Calculated properties

## BiTeBr/BiOBr van der Waals heterostructure
r2SCAN+rVV10 results
adhesion energy: 9.89 meV/Å²
van der Waals gap: 3.415 angstrom

## GaS/HfS2 van der Waals heterostructure
r2SCAN+rVV10 results
adhesion energy: 13.3 meV/Å²
van der Waals gap: 3.36 angstrom
interface dipole barrier: -0.0727 eV